First-principles data

Formula, Space group, Method, Remark, Result
Si3P2S7, No. 5, optB86b-vdW, -, cell volume V 601.7 Å³; number of atoms in the cell 24; volume per atom 25.07 Å³
AmTa4O11, No. 182, DFT-r2SCAN, -, cell volume (32 atoms) 420.2 Å³
FeRu3Pt8, No. 12, SevenNet-l3i5 (machine-learned potential), not the ground state, unit cell volume (Z = 2) 358.5 Å³
LiF, Fm-3m, DFT-PBEsol, -, volume of the conventional unit cell (8 atoms) 64.32 Å³